Simulation summary

Calculations on SrCaGe (space group Pnma, No. 62) with r²SCAN + spin-orbit coupling (remark: The undoped crystal's own electrons and holes change the coefficient by 10 μV/K or more up to 10¹⁸ per cm³ at 600 K and up to 10¹⁹ at 900 K, and the second set's often at heavier doping and lower temperature too. Those values, of which some even have their sign reversed, hang on the gap, and on giving electrons and holes the same relaxation time. r2SCAN usually makes a gap too narrow) yield an intrinsic electrical conductivity in the a direction divided by the relaxation time at 600 K of 0.0042 ×10¹⁸ per Ω m s, an intrinsic electrical conductivity in the a direction divided by the relaxation time at 900 K of 0.074 ×10¹⁸ per Ω m s, an intrinsic σ/τ along b at 600 K of 0.012 ×10¹⁸ per Ω m s, an intrinsic σ/τ along b at 900 K of 0.22 ×10¹⁸ per Ω m s, an intrinsic σ/τ along c at 600 K of 0.0025 ×10¹⁸ per Ω m s and an intrinsic σ/τ along c at 900 K of 0.053 ×10¹⁸ per Ω m s.
Calculations on CsTbSiS4 (space group P2_12_12_1, No. 19) (T = 300 K) with r²SCAN+rVV10 yield a median speed of heat-carrying phonons along the lowest-κ direction of 1.1 km/s and a κ-weighted median phonon lifetime for transport along the least conductive direction of 14 ps.
Calculations on LaPdAl4 (space group Pmma, No. 51) with r2SCAN yield a σ_abs/V for a small spherical nanoparticle in water at λ = 400–700 nm of 11 μm²/μm³ and a σ_abs/V for a small spherical nanoparticle in water at λ = 700–1350 nm of 3.8 μm²/μm³.
Calculations on Ag2TaBr8 (space group P2/m, No. 10) with r²SCAN+rVV10 yield a real permittivity ε′ at 633 nm of 6.1 and an imaginary part of the dielectric function at 633 nm of 4.1.
Calculations on Y2Pt (space group Pnma) (-1% biaxial strain in the (100) plane) with r2SCAN yield a volume per atom of 25 Å^3/atom.
With r²SCAN+rVV10, we obtain for Ca3TeSe2 (space group P-3m1, No. 164) a Vzz at the Te nucleus of 5.82 ×10²¹ V/m², a η of the EFG at Te of 0.00, a Vzz at the Se nucleus of -1.63 ×10²¹ V/m² and a η of the EFG at Se of 0.00.
With r²SCAN+rVV10, we obtain for K3TaI2Cl6 (space group C2/m, No. 12) an absolute value of the nuclear quadrupole coupling constant of iodine of 154 MHz and a highest zero-field quadrupole resonance frequency of the I nuclei of 46.2 MHz.
Calculations on Ag2HfGeO5 (space group P4_1, No. 76) with r2SCAN yield a ρ of 7.07 g cm⁻³, an energy above the convex hull of competing phases of 57 meV atom⁻¹ and an atomisation energy per atom of 5.23 eV/atom.
Calculations on HfV8W3 (space group P3m1, No. 156) with optB88-vdW yield a density of states N(E) averaged over approximately EF ± 0.4 eV of 0.766 states/eV per atom.
Calculations on NaHg2InTe4 (space group I-4, No. 82) (temperature: 600, bands: hse06, carriers: holes, doping: 19) with r²SCAN's bands fitted to HSE06's (with spin-orbit coupling) yield a bandgap of the input band structure (HSE06 with SOC) of 0.62 eV.
Calculations on a titanium atom occupying an aluminum lattice site in hexagonal BaAl2O4 (space group P6_3, No. 173) (Wyckoff position 6c at (0.15, 0.33, 0.7)) with r²SCAN with HSE06 band edges yield an ε(0/+1) − Ev of 4.91 eV, a donor ionization energy (0/+1) of 0.89 eV, an acceptor ionization energy (−1/0) of 5.79 eV and an Ec − ε(−1/0) of 0.01 eV.
With r2SCAN, we obtain for Na2Sc2TiS6 (space group C2/m, No. 12) a distance to the convex hull of 18 meV atom⁻¹, an atomisation energy per atom of 4.82 eV/atom and a ρ of 2.70 g cm⁻³.
With r2SCAN, we obtain for SrCa14La (space group P4/mmm, No. 123) a density of states at the Fermi energy of 0.98 per eV per atom.
With r²SCAN+rVV10, we obtain for BaAl2SnS6 (space group C2/c, No. 15) a Ba 5p orbital occupancy per atom of 6.0, an occupied Ba 5p band centre relative to the VBM of -11.20 eV, an Al 3p orbital occupancy per atom of 1.6, a Sn 5s orbital occupancy per atom of 1.2, an occupied Sn 5s band centre relative to the VBM of -7.72 eV and a Sn 5p orbital occupancy per atom of 1.9.
Calculations on NbCoB2 (space group Pnma) with r2SCAN yield a ρ of 7.51 g cm⁻³, an energy above the convex hull of competing phases of 18 meV atom⁻¹, an atomisation energy per atom of 6.49 eV/atom and a density of states at the Fermi energy of 0.37 per eV per atom.
Calculations on a neutral missing cadmium atom (next to 3 S and 1 Te) in Cd2Hg3STe4 (space group Cm, No. 8) (30-atom supercell, referenced to the pure elements) with r2SCAN (remark: doubtful) yield a defect formation enthalpy ΔHf of 2.7 eV.
Calculations on CaAcAlS4 (space group P21/m) with r²SCAN + spin-orbit coupling yield a r²SCAN bandgap including SOC of 2.28 eV.
Calculations on Sc3CuPd (space group P2/m, No. 10) with PBEsol yield a Debye temperature from elastic constants of 308.1 K.
With r2SCAN, we obtain for Ag2MgSiSe3S (space group Cm, No. 8) a highest lattice vibrational frequency of 496 cm^-1, a frequency of the uppermost LO branch as q → 0 of 496 cm^-1, a first moment of the normalized phonon density of states of 178 cm^-1, an equivalent Debye temperature for the first phonon frequency moment of 342 K, a largest phonon band gap of 71 cm^-1 and a vibrational zero-point energy of 33.1 meV atom⁻¹.
With HSE06, we obtain for CsNaFeBr4 (space group P-1) a computed direct gap Eg^dir of 3.60 eV.
Calculations on I4/mmm TiAl3(112) on F-43m SiC(110) with r²SCAN+rVV10 with HSE06 band edges (remark: this method failed a lab check: a barrier's change between two metals on one substrate) yield an n-type Schottky barrier of 0.57 eV and a p-type Schottky barrier of 1.65 eV.
Calculations on Fm-3m YB12(111) on Fddd TiSi2(001) with r²SCAN+rVV10 yield a shortest distance across the interface of 2.05 angstrom.
Calculations on ScRu5Ga4 (space group P4/mmm, No. 123) with r2SCAN yield an average imaginary part of the interband relative permittivity (800–2500 nm) of 20.
With r²SCAN with HSE06 band edges, we obtain for a missing rhodium atom in Pa3Rh3Sb4 (space group I-43d, No. 220) (growth conditions giving the lowest defect formation energy) (remark: further charges may be stable) a defect formation energy with EF halfway between the VBM and CBM of 0.27 eV.